In6IrSe2S (P1) was studied in r²SCAN+rVV10, where its In 5s orbital occupancy per atom equals 1.3, its In 5s-band center vs. EF (occupied states) equals -5.18 eV, its In 5p orbital occupancy per atom equals 1.6, its Ir 5d orbital occupancy per atom equals 8.2, its Ir 5d-band center vs. EF (occupied states) equals -2.52 eV and its Se 4p orbital occupancy per atom equals 4.5.